## Ni2Cu3 (C2/m)
DFT-PBEsol results
unit-cell volume: 108.3 Å³
number of atoms in the cell: 10
volume per atom: 10.83 Å³

## Ba3BPO7 (P63mc)
DFT (r2SCAN) results
unit cell volume: 388.0 Å³
number of formula units Z: 2

## Ca3WO6 (P21/c)
HSEsol results
unit-cell volume: 250.6 Å³
number of formula units Z: 2

## YFeIr (Imma)
DFT (r2SCAN) results
unit-cell volume: 207.8 Å³
number of atoms in the cell: 12
volume per atom: 17.32 Å³